DFT results

## C49 zirconium disilicide
r²SCAN+D4 results
modulus of elasticity in shear (isotropic): 103 GPa
polycrystalline Young's modulus E: 246 GPa
ν (polycrystalline): 0.192
stiffness matrix element C11: 254 GPa
stiffness matrix element C12: 79.1 GPa
stiffness matrix element C13: 89.8 GPa
experiment: Young's modulus = 234.8 GPa (ceramic, 293 K, hot pressed, grain size 20-30 um), Poisson's ratio = 0.22

## In2Ag6Mg (space group P42/mnm)
r2SCAN results
unscreened plasma frequency: 7.05 eV
Fermi-surface rms average of vF: 11.4 ×10⁵ m/s
ρ0 × λ: 11.7 ×10⁻¹⁶ Ω m²
smallest intraband plasma frequency: 6.95 eV
largest principal value of ωp: 7.10 eV
resistivity–mean free path product along the best axis: 11.6 ×10⁻¹⁶ Ω m²